DFT results

Formula  Space group  Functional  Result
BrSbTe  #156  r2SCAN+D3(BJ)  cell volume V (3 atoms) 99.52 Å³; volume per atom 33.17 Å³
Sb₄SeTe₃Ti₄  #5  DFT-PBEsol  cell volume V 526.1 Å³; number of formula units Z 2